P2TeSe6 (space group R3) was studied in r2SCAN+rVV10, where its E_above_hull equals 0.0 meV per atom, its atomisation energy per atom equals 2.94 eV atom⁻¹, its ρ equals 4.56 g/cm3 and its spin-orbit-corrected formation energy per atom equals -0.070 eV atom⁻¹.